First-principles data

Pd₂ZrSi [Cmcm, No. 63]; r2SCAN; energy above the convex hull 63 meV atom⁻¹; atomisation energy per atom 5.51 eV atom⁻¹; density of states at the Fermi level 0.57 per eV per atom; band value of the electronic specific heat coefficient 5.40 mJ/(mol K²); crystal density 8.60 g/cm^3
Y₂Cu₁₂Al₅ [R-3m, No. 166]; r2SCAN; energy above the convex hull 49 meV atom⁻¹; atomisation energy per atom 4.12 eV atom⁻¹; density of states at the Fermi level 0.44 per eV per atom; band value of the electronic specific heat coefficient 19.9 mJ/(mol K²); crystal density 6.60 g/cm^3
Zr₆PdZn [I4/mmm, No. 139]; r2SCAN; energy above the convex hull 31 meV atom⁻¹; atomisation energy per atom 5.20 eV atom⁻¹; density of states at the Fermi level 0.59 per eV per atom; band value of the electronic specific heat coefficient 11.20 mJ/(mol K²); crystal density 7.14 g/cm^3
PdInGa₂ [Cmcm, No. 63]; r2SCAN; energy above the convex hull 39 meV atom⁻¹; atomisation energy per atom 3.37 eV atom⁻¹; density of states at the Fermi level 0.25 per eV per atom; band value of the electronic specific heat coefficient 2.40 mJ/(mol K²); crystal density 8.28 g/cm^3
V2Mo2C3 [C2/m]; r2SCAN; energy above the convex hull 63 meV atom⁻¹; atomisation energy per atom 6.56 eV atom⁻¹; density of states at the Fermi level 0.50 per eV per atom; band value of the electronic specific heat coefficient 8.19 mJ/(mol K²); crystal density 7.40 g/cm^3
TiFe₆Si₆ [P6/mmm, No. 191]; r2SCAN; energy above the convex hull 18 meV atom⁻¹; atomisation energy per atom 5.02 eV atom⁻¹; density of states at the Fermi level 0.28 per eV per atom; band value of the electronic specific heat coefficient 8.6 mJ/(mol K²); crystal density 5.76 g/cm^3
Sc₂Rh₅ZnSi₂ [P4/mbm, No. 127]; r2SCAN; energy above the convex hull 0.0 meV atom⁻¹; atomisation energy per atom 5.59 eV atom⁻¹; density of states at the Fermi level 0.18 per eV per atom; band value of the electronic specific heat coefficient 4.2 mJ/(mol K²); crystal density 8.11 g/cm^3
Li₃PaZr₂Se₆ [C2/m, No. 12]; r2SCAN; energy above the convex hull 37 meV atom⁻¹; atomisation energy per atom 4.66 eV atom⁻¹; density of states at the Fermi level 0.23 per eV per atom; band value of the electronic specific heat coefficient 6.4 mJ/(mol K²); crystal density 5.87 g/cm^3; SOC-corrected formation energy -1.525 eV atom⁻¹
Y₂Pd₃Ga₄Al [P-4m2, No. 115]; r2SCAN; energy above the convex hull 76 meV atom⁻¹; atomisation energy per atom 4.34 eV atom⁻¹; density of states at the Fermi level 0.51 per eV per atom; band value of the electronic specific heat coefficient 11.9 mJ/(mol K²); crystal density 7.26 g/cm^3
Y₂RhPt [Amm2, No. 38]; r2SCAN; energy above the convex hull 26 meV atom⁻¹; atomisation energy per atom 5.93 eV atom⁻¹; density of states at the Fermi level 0.52 per eV per atom; band value of the electronic specific heat coefficient 4.84 mJ/(mol K²); crystal density 9.14 g/cm^3; SOC-corrected formation energy -1.067 eV atom⁻¹
Sc₃AuZn₂ [P4/mmm, No. 123]; r2SCAN; energy above the convex hull 4 meV atom⁻¹; atomisation energy per atom 3.64 eV atom⁻¹; density of states at the Fermi level 0.66 per eV per atom; band value of the electronic specific heat coefficient 9.36 mJ/(mol K²); crystal density 6.83 g/cm^3; SOC-corrected formation energy -0.579 eV atom⁻¹
Fe₂SbS₃ [Pm, No. 6]; r2SCAN; energy above the convex hull 146 meV atom⁻¹; atomisation energy per atom 3.77 eV atom⁻¹; density of states at the Fermi level 0.22 per eV per atom; band value of the electronic specific heat coefficient 3.12 mJ/(mol K²); crystal density 5.70 g/cm^3; SOC-corrected formation energy -0.318 eV atom⁻¹
BiTaTe₂ [P1, No. 1]; r2SCAN+rVV10; energy above the convex hull 76 meV atom⁻¹; atomisation energy per atom 4.22 eV atom⁻¹; density of states at the Fermi level 0.28 per eV per atom; band value of the electronic specific heat coefficient 2.64 mJ/(mol K²); crystal density 9.26 g/cm^3; SOC-corrected formation energy -0.249 eV atom⁻¹
Sr2CaTaO6 [C2/m]; r2SCAN; energy above the convex hull 102 meV atom⁻¹; atomisation energy per atom 6.10 eV atom⁻¹; density of states at the Fermi level 0.61 per eV per atom; band value of the electronic specific heat coefficient 14.4 mJ/(mol K²); crystal density 5.67 g/cm^3; SOC-corrected formation energy -3.037 eV atom⁻¹
Zr4SiTe2 [I4/mcm]; r2SCAN; energy above the convex hull 33 meV atom⁻¹; atomisation energy per atom 5.50 eV atom⁻¹; density of states at the Fermi level 0.61 per eV per atom; band value of the electronic specific heat coefficient 10.01 mJ/(mol K²); crystal density 6.86 g/cm^3; SOC-corrected formation energy -0.929 eV atom⁻¹
LiCu₆Al [P-6m2, No. 187]; r2SCAN; energy above the convex hull 0.0 meV atom⁻¹; atomisation energy per atom 3.69 eV atom⁻¹; density of states at the Fermi level 0.25 per eV per atom; band value of the electronic specific heat coefficient 4.72 mJ/(mol K²); crystal density 7.28 g/cm^3
Nb₂Co₂Ga [P4/mbm, No. 127]; r2SCAN; energy above the convex hull 126 meV atom⁻¹; atomisation energy per atom 5.20 eV atom⁻¹; density of states at the Fermi level 0.43 per eV per atom; band value of the electronic specific heat coefficient 5.05 mJ/(mol K²); crystal density 8.60 g/cm^3
Nb6W5Fe [Immm]; r2SCAN; energy above the convex hull 60 meV atom⁻¹; atomisation energy per atom 6.92 eV atom⁻¹; density of states at the Fermi level 0.53 per eV per atom; band value of the electronic specific heat coefficient 15.1 mJ/(mol K²); crystal density 12.83 g/cm^3; SOC-corrected formation energy 0.017 eV atom⁻¹
parkerite-type Ni₃Bi₂Se₂; r2SCAN; energy above the convex hull 0.0 meV atom⁻¹; atomisation energy per atom 3.60 eV atom⁻¹; density of states at the Fermi level 0.31 per eV per atom; band value of the electronic specific heat coefficient 5.18 mJ/(mol K²); crystal density 9.15 g/cm^3; SOC-corrected formation energy -0.202 eV atom⁻¹ [lab value: density 9.21 g/cm³ (Bi2Ni3S2 type (parkerite), single crystal, X-ray density, X-ray diffraction)]
La3PdN [P2/m]; r2SCAN+rVV10; energy above the convex hull 94 meV atom⁻¹; atomisation energy per atom 5.28 eV atom⁻¹; density of states at the Fermi level 0.51 per eV per atom; band value of the electronic specific heat coefficient 6.05 mJ/(mol K²); crystal density 7.20 g/cm^3
Sr₃Cu₂Zn₄ [P-6m2, No. 187]; r2SCAN; energy above the convex hull 29 meV atom⁻¹; atomisation energy per atom 2.29 eV atom⁻¹; density of states at the Fermi level 0.61 per eV per atom; band value of the electronic specific heat coefficient 13.05 mJ/(mol K²); crystal density 4.96 g/cm^3
TaWIr₂ [Pmma, No. 51]; r2SCAN; energy above the convex hull 51 meV atom⁻¹; atomisation energy per atom 8.03 eV atom⁻¹; density of states at the Fermi level 0.58 per eV per atom; band value of the electronic specific heat coefficient 5.48 mJ/(mol K²); crystal density 20.23 g/cm^3; SOC-corrected formation energy -0.490 eV atom⁻¹
TiVGa₂ [P4/mmm, No. 123]; r2SCAN; energy above the convex hull 3 meV atom⁻¹; atomisation energy per atom 4.18 eV atom⁻¹; density of states at the Fermi level 0.39 per eV per atom; band value of the electronic specific heat coefficient 3.68 mJ/(mol K²); crystal density 6.67 g/cm^3
MnScSn₂Te₅ [Cmc2₁, No. 36]; r2SCAN+rVV10; energy above the convex hull 73 meV atom⁻¹; atomisation energy per atom 3.60 eV atom⁻¹; density of states at the Fermi level 0.30 per eV per atom; band value of the electronic specific heat coefficient 6.30 mJ/(mol K²); crystal density 5.76 g/cm^3; SOC-corrected formation energy -0.583 eV atom⁻¹
SrNiSb [P-6m2]; r2SCAN+rVV10; energy above the convex hull 73 meV atom⁻¹; atomisation energy per atom 3.93 eV atom⁻¹; density of states at the Fermi level 0.66 per eV per atom; band value of the electronic specific heat coefficient 4.68 mJ/(mol K²); crystal density 5.95 g/cm^3; SOC-corrected formation energy -0.716 eV atom⁻¹
Mg₂RuGe₂ [C2/m, No. 12]; r2SCAN; energy above the convex hull 80 meV atom⁻¹; atomisation energy per atom 3.77 eV atom⁻¹; density of states at the Fermi level 0.41 per eV per atom; band value of the electronic specific heat coefficient 4.80 mJ/(mol K²); crystal density 5.47 g/cm^3
La₄Ni₃Ag [Pmm2, No. 25]; r2SCAN; energy above the convex hull 31 meV atom⁻¹; atomisation energy per atom 4.31 eV atom⁻¹; density of states at the Fermi level 0.82 per eV per atom; band value of the electronic specific heat coefficient 15.44 mJ/(mol K²); crystal density 7.19 g/cm^3
Hf₂MoB₂ [Immm, No. 71]; r2SCAN; energy above the convex hull 72 meV atom⁻¹; atomisation energy per atom 6.77 eV atom⁻¹; density of states at the Fermi level 0.40 per eV per atom; band value of the electronic specific heat coefficient 4.75 mJ/(mol K²); crystal density 11.79 g/cm^3; SOC-corrected formation energy -0.623 eV atom⁻¹
ZrAuGa₂ [P4/mmm, No. 123]; r2SCAN; energy above the convex hull 1 meV atom⁻¹; atomisation energy per atom 4.25 eV atom⁻¹; density of states at the Fermi level 0.33 per eV per atom; band value of the electronic specific heat coefficient 3.12 mJ/(mol K²); crystal density 10.17 g/cm^3; SOC-corrected formation energy -0.567 eV atom⁻¹
Sr₃Pt₃Ga [C2/m, No. 12]; r2SCAN; energy above the convex hull 34 meV atom⁻¹; atomisation energy per atom 4.51 eV atom⁻¹; density of states at the Fermi level 0.37 per eV per atom; band value of the electronic specific heat coefficient 6.02 mJ/(mol K²); crystal density 8.77 g/cm^3; SOC-corrected formation energy -0.856 eV atom⁻¹
Sc₃Au₄In [P4/mmm, No. 123]; r2SCAN; energy above the convex hull 77 meV atom⁻¹; atomisation energy per atom 4.29 eV atom⁻¹; density of states at the Fermi level 0.49 per eV per atom; band value of the electronic specific heat coefficient 9.36 mJ/(mol K²); crystal density 11.14 g/cm^3; SOC-corrected formation energy -0.790 eV atom⁻¹
ZrTiFe [Imma, No. 74]; r2SCAN; energy above the convex hull 42 meV atom⁻¹; atomisation energy per atom 5.12 eV atom⁻¹; density of states at the Fermi level 0.53 per eV per atom; band value of the electronic specific heat coefficient 3.72 mJ/(mol K²); crystal density 6.39 g/cm^3